Simulation summary

Crystal & Symmetry & System & Theory & Elastic constant C$_{33}$ [GPa] & Elastic constant C$_{44}$ [GPa] & Elastic strain energy [meV atom⁻¹] & Average in-plane stress (tensile positive) [GPa] & Poisson's ratio (Hill) & Polycrystalline P-wave velocity [km s⁻¹] \\
\hline
MgZnO2 & R-3m & +1.5% biaxial strain in the (0001) plane & DFT-PBEsol & 294.0 & 67.02 & 4.076 & 5.123 & 0.289 & 7.095 \\